Compound; Space group; System; Method; Result
Zr6CuAs2; -; (10-10)-oriented film, thickness: approx. 13 Å, indexing: ordered cell, substitution: Nb for outermost Zr; PBEsol+DMFT; electronic heat capacity coefficient γ 37.143 mJ/(mol K²)
PbZr3O4F6; Fm-3m, #225; -; DFT-r2SCAN; "vibrational entropy (50 K) 22 J/(mol K); vibrational entropy (100 K) 74 J/(mol K); vibrational entropy (200 K) 195 J/(mol K); vibrational entropy (298 K) 297 J/(mol K); vibrational entropy (600 K) 514 J/(mol K); vibrational entropy (1000 K) 686 J/(mol K)"